Computed values

When Hg$_{3}$ZnSe$_{2}$Te$_{2}$ in Pmm2 is calculated with PET-OMat-S (machine-learned potential), the cell volume per atom is 31.9 Å³ per atom.
When AgCd$_{2}$(PO$_{4}$)$_{2}$ in P-1 is calculated with DFT-HSE06, the calculated E$_{g}$ is 2.19 eV.
We ran DFT-r2SCAN on CrTi$_{3}$O$_{3}$N$_{3}$ in R3 and found that its ΔE$_{f}$ is -2.18 eV atom⁻¹.
We ran r2SCAN with spin–orbit coupling on electrons in Sr3BiAs in Pmmn (remark: The undoped crystal's own electrons and holes change the coefficient by 10 μV/K or more up to 10¹⁸ per cm³ at 900 K, and the second set's often at heavier doping and lower temperature too. Those values hang on the gap, and on giving electrons and holes the same relaxation time. r2SCAN usually makes a gap too narrow. HSE06 gives these bands a gap of 0.89 eV) and found that its maximum S²σ/τ at 300 K is 17 ×10¹⁰ W/(m K² s), its maximum S²σ/τ at 600 K is 39 ×10¹⁰ W/(m K² s) and its maximum S²σ/τ at 900 K is 53 ×10¹⁰ W/(m K² s).
We ran rVV10 on NbTaS$_{3}$Te in P3m1 (on the lattice of NbVS3Te) and found that its lowest zone-center optical phonon frequency (negative if imaginary) is 23.17 cm-1.
When MnIrCoGe in F-43m is calculated with r2SCAN-L, the calculated E$_{g}$ is 0.00 eV.
When NaBaZrF$_{7}$ in Pnma (at 300 K) is calculated with DFT-r2SCAN, the lattice thermal conductivity (k$_{L}$) is 1.3 W m⁻¹ K⁻¹, the lattice thermal conductivity without isotope scattering is 1.3 W m⁻¹ K⁻¹, the lattice contribution to the thermal conductivity with 100 nm grains is 1.2 W m⁻¹ K⁻¹, the phonon thermal diffusivity D$_{ph}$ is 0.50 mm²/s, the isochoric heat capacity Cv is 2.57 MJ/(m³ K) and the heat-capacity-weighted anharmonic linewidth-to-frequency ratio in percent is 5.9.
When Sr2Ca(BO3)2 in R-3m is calculated with DFT-HSE06, the calculated E$_{g}$ is 5.22 eV.
When TaV3Co4Ge4 in Cc is calculated with DFT-PBEsol, the ΔE$_{f}$ is -0.40 eV atom⁻¹.
When TiSnPtS$_{6}$ in P3m1 (+1.6% biaxial strain in the (0001) plane, other dimensions held) is calculated with r2SCAN+rVV10, the ⟨d$_{NN}$⟩ is 2.476 Å, the minimum distance from S to its nearest neighbors is 2.403 Å and the longest S–neighbour distance in the first coordination sphere is 2.558 Å.
When ZrTaAs in Pnma is calculated with DFT-r2SCAN, the worst-axis ρ$_{0λ}$ is 27.5 ×10⁻¹⁶ Ω m².
When Gd$_{4}$W$_{4}$SiO$_{20}$ in I4$_{1}$/a is calculated with DFT-r2SCAN, the frequency of the lowest-lying optical mode is 48 cm-1.
We ran DFT-r2SCAN on BaMgSn in Pnma (at 600 K) and found that its lattice thermal conductivity (k$_{L}$) is 1.1 W m⁻¹ K⁻¹, its lattice thermal conductivity without isotope scattering is 1.1 W m⁻¹ K⁻¹, its lattice contribution to the thermal conductivity with 100 nm grains is 0.91 W m⁻¹ K⁻¹, its phonon thermal diffusivity D$_{ph}$ is 0.88 mm²/s, its isochoric heat capacity Cv is 1.26 MJ/(m³ K) and its heat-capacity-weighted anharmonic linewidth-to-frequency ratio in percent is 3.3.
When Ba$_{2}$SnS$_{3}$F$_{2}$ in Pnma is calculated with DFT-r2SCAN (remark: without LO-TO splitting), the highest phonon wavenumber at q = 0 (without LO–TO splitting) is 420 cm-1.
When VMnGa in I4mm (+0.75% uniaxial strain along [001]) is calculated with PET-OMat-S (machine-learned potential), the strain-induced change in total energy is 0.267 meV per atom and the axial stress under uniaxial loading (tensile positive) is 0.918 GPa.
We ran DFT-r2SCAN on CaMnHf2N4 in Cmcm and found that its EFG V$_{zz}$ (Ca) is 2.92 ×10²¹ V/m², its (V$_{xx}$ − V$_{yy}$)/V$_{zz}$ at the Ca site is 0.52, its magnitude of C$_{Q}$(Ca) is 2.88 MHz, its highest NQR transition frequency for Ca is 0.599 MHz, its EFG V$_{zz}$ (Mn) is 1.36 ×10²¹ V/m² and its (V$_{xx}$ − V$_{yy}$)/V$_{zz}$ at the Mn site is 0.24.
We ran r2SCAN+rVV10 on the TiN(100) (Fm-3m)/Li$_{2}$AgSb(110) (F-43m) interface, coincidence cell 2 (remark: this method failed a lab check: work of separation) and found that its interface separation energy is 0.812 J/m^2.
We ran r2SCAN with HSE06 band edges on C$_{\mathrm{O}}$ in Ba$_{3}$ZnON$_{2}$ in P4/mmm (remark: further charges may be stable) and found that its unpaired-spin count for q = 0 is 2 and its unpaired-spin count for q = -1 is 1.
We ran DFT-r2SCAN on ScAu$_{8}$Ga$_{2}$ in C2/m and found that its Fermi-level DOS including spin-orbit effects is 0.19 per eV per atom.
When Li$_{3}$YBi$_{2}$ in P-3m1 is calculated with DFT-HSE06 (remark: doubtful: it includes the strain energy of another functional's geometry), the ΔE$_{f}$ is -0.82 eV atom⁻¹.
When AgCuIn$_{2}$Se$_{4}$ in I-4 is calculated with r2SCAN+rVV10, the 5p orbital population per In atom (occupied states) is 1.6, the 4p orbital population per Se atom (occupied states) is 4.7 and the occupied Se 4p band center relative to the valence band maximum is -3.35 eV.
We ran DFT-PBEsol on mercury telluride in F-43m (+3% uniaxial strain along [111]) and found that its lowest zone-center optical phonon frequency (negative if imaginary) is 103.5 cm-1, its lattice thermal conductivity perpendicular to the c axis at 300 K is 2.037 W m⁻¹ K⁻¹ and its c-axis component of the lattice thermal conductivity tensor at 300 K is 2.203 W m⁻¹ K⁻¹. Experimentally, HgTe (F-43m) has a thermal conductivity of 2 W/(m K) (298 K, undoped). Experimentally, unstrained HgTe (zincblende, F-43m) has a thermal conductivity of 2.1 W/(m K) (polycrystal, 293 K, lattice part).
When RhPt4Zn5 in P4/mmm is calculated with DFT-r2SCAN, the orbital-resolved DOS at E$_{F}$ for Rh 4d (eV⁻¹ per Rh atom) is 0.30, the orbital-resolved DOS at E$_{F}$ for Pt 5d (eV⁻¹ per Pt atom) is 0.28 and the orbital-resolved DOS at E$_{F}$ for Zn 3d (eV⁻¹ per Zn atom) is 0.009.
We ran DFT-HSE06 on BaCu(SO$_{4}$)$_{2}$ in P-1 and found that its high-frequency relative permittivity is 2.83, its optical index n is 1.68, its optical birefringence is 0.087, its R (below E$_{g}$) is 0.065 and its electronic contribution to the polarizability is 13.8 Å³ per formula unit.